{"compound": "WZnAl2", "space_group": "I-4m2", "method": "BEEF-vdW", "unit cell volume (Z = 2) [Å³]": 119.2}
{"compound": "GaNa6Ge2", "space_group": "R-3m, no. 166", "method": "r2SCAN+rVV10", "volume of the conventional unit cell (hexagonal axes) [Å³]": 670.7, "number of atoms in the cell": 27}
{"compound": "GdWO4Cl", "space_group": "C2/m", "method": "DFT-r2SCAN", "volume of the unit cell (28 atoms) [Å³]": 502.3}
{"compound": "ordered Sr1.5Ca0.5Zn", "space_group": "P4/mmm, no. 123", "method": "DFT-HSE06", "cell volume (6 atoms) [Å³]": 220.5}
{"compound": "ScBO3", "space_group": "R-3c, no. 167", "method": "DFT-PBE", "unit cell volume (hexagonal axes, Z = 6) [Å³]": 234.0}
{"compound": "La2SbTe", "space_group": "C2/m, no. 12", "method": "PET-MAD-S 1.6 (machine-learned potential)", "conventional cell volume [Å³]": 276.2, "number of atoms in the cell": 8}
{"compound": "Ga2RhRu", "space_group": "P4/mmm, no. 123", "method": "vdW-DF3-opt1", "conventional cell volume (4 atoms) [Å³]": 53.86, "volume per atom [Å³]": 13.46}
{"compound": "In6N5Sb", "space_group": "Cm, no. 8", "method": "DFT-PBE", "unit cell volume [Å³]": 448.4, "number of atoms in the cell": 24, "volume per atom [Å³]": 18.68}
{"compound": "Sc2LuLaO6", "space_group": "P4/mmm, no. 123", "method": "MACE-MPA-0 (machine-learned potential)", "volume of the conventional unit cell (10 atoms) [Å³]": 131.0, "volume per atom [Å³]": 13.10}
{"compound": "COSe", "space_group": "R3m, no. 160", "method": "PET-OMat-S+D3(BJ) (machine-learned potential)", "volume of the conventional unit cell (hexagonal axes, 9 atoms) [Å³]": 212.6}
{"compound": "Zn2Cu5Ge", "space_group": "I4/mmm, no. 139", "method": "DFT-r2SCAN", "unit-cell volume (Z = 2) [Å³]": 198.4}
{"compound": "NbV3", "space_group": "P4/mmm, no. 123", "method": "DFT-r2SCAN", "unit-cell volume [Å³]": 58.04, "number of formula units Z": 1, "volume per atom [Å³]": 14.51}
{"compound": "Bi2Mg4O", "space_group": "I4/mmm, no. 139", "method": "MACE-MPA-0 (machine-learned potential)", "unit-cell volume (14 atoms) [Å³]": 284.2, "volume per atom [Å³]": 20.30}
{"compound": "Al5Ni", "space_group": "C2/m, no. 12", "method": "PET-OMat-S (machine-learned potential)", "cell volume [Å³]": 178.7, "number of atoms in the cell": 12, "volume per atom [Å³]": 14.89}
{"compound": "K3GeF7", "space_group": "P4/mbm, no. 127", "method": "DFT-r2SCAN", "volume of the conventional unit cell [Å³]": 337.5, "number of formula units Z": 2, "volume per atom [Å³]": 15.34}
{"compound": "GaLiK2As2", "space_group": "Cmce, no. 64", "method": "MACE-MPA-0 (machine-learned potential)", "volume of the unit cell (Z = 8) [Å³]": 1218, "volume per atom [Å³]": 25.37}
{"compound": "SiSn", "space_group": "P-3m1, no. 164", "method": "PET-MAD-S 1.6 (machine-learned potential)", "cell volume [Å³]": 107.9, "number of formula units Z": 2}
{"compound": "GaGe2Sb", "space_group": "I-42d, no. 122", "method": "r2SCAN+rVV10", "unit cell volume (Z = 4) [Å³]": 411.0}
{"compound": "PtCu6", "space_group": "R-3m", "method": "r2SCAN+D3(BJ)", "unit cell volume (hexagonal axes, 21 atoms) [Å³]": 249.0}
{"compound": "PtSn4-type Sn4Ir", "method": "DFT-PBEsol", "volume of the conventional unit cell [Å³]": 455.1, "number of atoms in the cell": 20, "volume per atom [Å³]": 22.75}
{"compound": "Pa3BiRb4O12", "space_group": "Im-3m, no. 229", "method": "DFT-r2SCAN", "cell volume V [Å³]": 654.4, "number of atoms in the cell": 40, "volume per atom [Å³]": 16.36}
{"compound": "AlBN2", "space_group": "Pmn21, no. 31", "method": "DFT-PBEsol", "unit cell volume [Å³]": 64.07, "number of formula units Z": 2, "volume per atom [Å³]": 8.009}
{"compound": "Na2RaSrAs2", "space_group": "P4/nmm", "method": "r2SCAN+rVV10", "cell volume V (12 atoms) [Å³]": 351.5}
{"compound": "Ag2BaS2", "space_group": "P-3m1, no. 164", "method": "PET-OMAD-S (machine-learned potential)", "conventional cell volume (5 atoms) [Å³]": 114.7}